Tersoff (force field) gives Si-III a unit cell volume (16 atoms) of 293.3 Å³ and a volume per atom of 18.33 Å³. r2SCAN gives KBS3 (space group No. 9) a unit cell volume of 448.2 Å³ and a number of formula units Z of 4. HSE06+D3 gives LiBH4 (space group No. 62) a unit cell volume of 188.4 Å³, a number of atoms in the cell of 24 and a volume per atom of 7.850 Å³. r²SCAN+U predicts that Mn3NiCuO8 (space group No. 160) has a unit cell volume (hexagonal axes, Z = 3) of 413.4 Å³ and a volume per atom of 10.60 Å³. PET-OMat-S+D3(BJ) (machine-learned potential) predicts that B2PSb (space group No. 160) has a unit cell volume (hexagonal axes) of 350.4 Å³, a number of atoms in the cell of 24 and a volume per atom of 14.60 Å³. HSE06 predicts that YCuGa5 (space group P4/mmm) has a unit cell volume (Z = 1) of 126.8 Å³. r2SCAN predicts that AlGa5In4Cu10S20 (space group No. 82) has a unit cell volume (80 atoms) of 1566 Å³ and a volume per atom of 19.58 Å³. r2SCAN gives LiCa26O27 (space group Fm-3m) a unit cell volume of 2959 Å³, a number of atoms in the cell of 216 and a volume per atom of 13.70 Å³.